With r²SCAN+rVV10, we obtain for Fdd2 PdF4(110) on P-3m1 AgScSe2(10-10) a work of separation of 3.46 J/m², a shortest distance across of 1.94 Å and an interface dipole of 2.63 eV.
Calculations on monoclinic Ba4Ag2O7 in P21/c with r²SCAN+U, quasi-harmonic to first order yield a mean linear thermal expansion at 300 K by r2SCAN+U of 15.1 10⁻⁶/K, a mean linear thermal expansion from 300 to 1000 K by r2SCAN+U of 16.1 10⁻⁶/K, a mean Grüneisen parameter at 300 K by r2SCAN+U of 1.73 and a thermal pressure coefficient at 300 K by r2SCAN+U of 3.61 MPa/K.
Calculations on A15 V3Au with r²SCAN yield a calculated band gap with spin-orbit coupling of 0.00 eV. In the lab, it shows a band gap of 0 eV (A15, a metal, no gap).
Calculations on the MgO(001)/NiAl(110) interface with r²SCAN+rVV10 (remark: this method failed a lab check: a work of adhesion's change between two substrates) yield a work of separation of 0.680 J/m², a work of adhesion (at most twice the metal's surface energy) of 0.675 J/m² and a contact angle of 131 degrees.
With r²SCAN+rVV10, we obtain for Sr4P3 in I-43d a bulk modulus of 45 GPa.
With r²SCAN+U+rVV10 shifted to the HSE06 gap, we obtain for FrKMnBr4 in P21/m an onset of direct absorption at 1 per μm of 4.84 eV, a calculated onset above band gap of 0.25 eV, an onset of direct absorption at 10 per μm of 5.56 eV, a direct absorption at 589 nm of 0.00 per μm and an efficiency of an ideal solar cell 0.5 μm thick by direct absorption of 0.0 %.
With r²SCAN, we obtain for orthorhombic LuTi2Al3Ga in Fmm2 a volume of 17.6 Å³/atom.
With GGA-PBE, we obtain for BaLa2In2S7 in Pbam a formation energy of -1.55 eV/atom.
Calculations on monoclinic Mg8Pt2Ag in C2/m with r²SCAN yield a nearest neighbours (Mg–Pt) of 2.62 Å and a nearest neighbours (Mg–Ag) of 2.84 Å.
With OFR2, we obtain for hexagonal TiRhGa in P63/mmc a density of states within about 0.2 eV of the Fermi level of 0.573 states/eV per atom.
With r²SCAN, we obtain for orthorhombic CoNi in Pnma an absorption of a small sphere in water (400 to 700 nm) of 11 μm²/μm³ and an absorption of a small sphere in water (700 to 1350 nm) of 3.3 μm²/μm³.
With GGA-PBEsol, we obtain for monoclinic TiAlTa2C4 in P2/m an elastic Debye temperature of 675.8 K.
Calculations on monoclinic Bi2Sn3S8 in C2/m with r²SCAN+rVV10 yield a hydrostatic bulk modulus of 31.9 GPa.
Calculations on orthorhombic YSc5Pd6 in Cmmm with r²SCAN yield an elastic constant (C11) of 169 GPa, an elastic constant (C12) of 87.6 GPa, an elastic constant (C13) of 92.8 GPa, an elastic constant (C22) of 164 GPa, an elastic constant (C23) of 91.4 GPa and an elastic constant (C33) of 161 GPa.
With r²SCAN+rVV10 shifted to the HSE06 gap, we obtain for rhombohedral K3Na3CdCl8 in R-3m an onset of direct absorption at 1 per μm of 5.81 eV, a calculated onset above band gap of 0.24 eV, an onset of direct absorption at 10 per μm of 6.46 eV, a direct absorption at 589 nm of 0.00 per μm and an efficiency of an ideal solar cell 0.5 μm thick by direct absorption of 0.0 %.
With r²SCAN+rVV10, we obtain for Au(110)/ZnGa2O4(110), lattice match 3 a shortest distance across of 2.13 Å and an interface dipole of -0.570 eV.
Calculations on oxygen replacing arsenic in monoclinic rhodium diarsenide in P21/c (on the 4e position, fractional coordinates 0.16, 0.13, 0.82) with r²SCAN with HSE06 band edges (remark: further charges may be stable) yield a transition level above valence band (+1/-1) of 0.27 eV and a transition level below conduction band (+1/-1) of 0.45 eV.
With r²SCAN, we obtain for monoclinic Ca2InVO6 in P21/c a volume of 11.7 Å³/atom.
With r²SCAN, we obtain for Ca(HSeO3)2·H2O in P-1 a rms displacement at 298 K (Ca, a) of 0.098 Å, a rms displacement at 298 K (Ca, b) of 0.091 Å, a rms displacement at 298 K (Ca, c) of 0.103 Å, a rms displacement at 298 K (H, a) of 0.185 Å, a rms displacement at 298 K (H, b) of 0.174 Å and a rms displacement at 298 K (H, c) of 0.178 Å.
Calculations on orthorhombic Hf2ZrCo2Si3 in Cmcm with r²SCAN yield a mean spins with what they induce (Co) of 0.72 μB.
Calculations on a (100)-oriented monoclinic AgIBr2 surface in C2/m (11.0 Å thin film) with HSE yield a calculated smallest direct gap of 1.561 eV.
Calculations on nitrogen replacing selenium in stibnite-type BiSbSe3 (4c site (0.21, 0.25, 0.3)) with HSE yield a transition level above valence band (+3/-1) of 0.31 eV and a transition level below conduction band (+3/-1) of 1.03 eV.
With r²SCAN, we obtain for tetragonal Mg4AgAu15 in P4/mmm a mean interband ε2 from 800 to 2500 nm of 19.
With r²SCAN+U+rVV10, we obtain for Fe2VCl8 in C2/m a volume of 24.9 Å³/atom.
Calculations on PrRuSi in P4/nmm with r²SCAN yield an interband ε2 (0.5 eV) of 44, an interband ε2 (0.75 eV) of 22, an interband ε2 (1 eV) of 22, an interband ε2 (1.25 eV) of 16, an interband ε2 (1.5 eV) of 14 and an interband ε2 (2 eV) of 15.
Calculations on monoclinic Sc2GeO5 in C2/c (ε = +2% along [010], all other strain components zero) with GGA-PBEsol (remark: without LO-TO splitting) yield a highest zone-center phonon frequency of 800 cm-1.
Calculations on monoclinic SnW2O8 in P2/c with HSE yield a lattice thermal conductivity in its best direction at 300 K by the Boltzmann equation in HSE06 of 10.68 W/(m K).
Calculations on orthorhombic CaMgSn in Pnma with r²SCAN + SOC (remark: The undoped crystal's own electrons and holes change the coefficient by 10 μV/K or more up to 10²⁰ per cm³ at 300 K, up to 10²⁰ at 600 K and up to 10²⁰ at 900 K, and the second set's often at heavier doping and lower temperature too. Those values, of which some even have their sign reversed, hang on the overlap, and on giving electrons and holes the same relaxation time. r2SCAN can close a real gap. HSE06 gives these bands no gap) yield a undoped conductivity over relaxation time (c, 300 K) of 7.6 ×10¹⁸ per Ω m s, a undoped conductivity over relaxation time (c, 600 K) of 11 ×10¹⁸ per Ω m s and a undoped conductivity over relaxation time (c, 900 K) of 15 ×10¹⁸ per Ω m s.
Calculations on indium phosphide (under +1.2% shear between [110] and [001]) with GGA-PBEsol yield a calculated smallest direct gap of 0.516 eV. As measured, unstrained InP (cubic (-43m), F-43m) has a band gap of 1.35 eV.
Calculations on Rb3CoCl5 in I4/mcm with r²SCAN+U+rVV10 yield an electron density of states mass of 23 m_e, an effective density of conduction states at 300 K of 2.7e+21 per cm³, a distance to the next conduction band of its spin of 0.03 eV, a hole mass of 7.3 m_e, a hole density of states mass of 10 m_e and an effective density of valence states at 300 K of 8e+20 per cm³.
With r²SCAN+rVV10, we obtain for AlSiS3 in P-31m a shear modulus of 23.1 GPa, a Young's modulus of 58.5 GPa, a Poisson ratio of 0.26, a density of 2.56 g/cm³, a hydrostatic bulk modulus of 27.6 GPa and a universal anisotropy index of 15.
Calculations on hexagonal MnGa2Al6 in P-62c with HSE yield a density of states within about 0.4 eV of the Fermi level of 0.143 states/eV per atom.